Simulation summary

r2SCAN run on Ba2H3F (Pmc2_1, orthorhombic) finished: energy above the convex hull = 19 meV/atom, energy of cohesion = 3.50 eV atom⁻¹, density = 4.58 g/cc
r2SCAN run on NbCoZn intermetallic (P-62m, hexagonal) finished: absorption cross section per unit volume of a small sphere in water from 400 to 700 nm = 9.4 μm²/μm³, absorption cross section per unit volume of a small sphere in water from 700 to 1350 nm = 3.2 μm²/μm³
PET-OMAD-S (machine-learned potential) run on TiV2Ga3 intermetallic (Cmmm, orthorhombic) finished: V/N = 14 Å³/atom
r2SCAN+rVV10 and r2SCAN run on orthorhombic ZnCl2 finished: stiffness coefficient c11 = 32.7 GPa, stiffness coefficient c12 = 13.2 GPa, stiffness coefficient c13 = 7.2 GPa, stiffness coefficient c22 = 20.4 GPa, stiffness coefficient c23 = 7.6 GPa, stiffness coefficient c33 = 37.1 GPa
r2SCAN run on Rh2CuAl intermetallic (Fm-3m, cubic) finished: Fermi-level DOS projected onto Rh 4d orbitals (per eV per Rh atom) = 1.13, Fermi-level DOS projected onto Cu 3d orbitals (per eV per Cu atom) = 0.63, Fermi-level DOS projected onto Al 3p orbitals (per eV per Al atom) = 0.17
r2SCAN+U run on Sr4NiRe2O12 (strontium nickel rhenium oxide) (R-3m, rhombohedral) finished: valence-band hole effective mass within the ab plane = 2.0 mₑ, m_h* (∥ c) = 48 mₑ
r2SCAN run on Ba3Lu2O6 (barium lutetium oxide) (I4/mmm, tetragonal) finished: conduction-band Fröhlich electron–phonon coupling constant = 4.79, electron polaron binding energy E_p = 233 meV, hole–LO-phonon Fröhlich coupling α_h = 6.46, average LO phonon energy = 45 meV
r2SCAN run on LaNi4In6 (I-42m) finished: V/N = 20 Å³/atom
r2SCAN run on Zr2VRh5 intermetallic (Pbam, orthorhombic) finished: V/N = 15 Å³/atom
r2SCAN run on Sc2Ga2Al intermetallic (Fdd2, orthorhombic) finished: interband contribution to ε_2 at 3 eV = 12, interband contribution to ε_2 at 5 eV = 12
r2SCAN shifted to the HSE06 gap run on BiMgF5 (bismuth magnesium fluoride) (Immm, orthorhombic) finished: index of refraction along a at a wavelength of 589 nm = 1.60, refractive index n_b at 589 nm = 1.57, c-axis refractive index at 589 nm = 1.60
r2SCAN run on Mg6AlBi intermetallic (Amm2, orthorhombic) finished: absorption cross section per unit volume of a small sphere in water from 400 to 700 nm = 6.9 μm²/μm³, absorption cross section per unit volume of a small sphere in water from 700 to 1350 nm = 2.0 μm²/μm³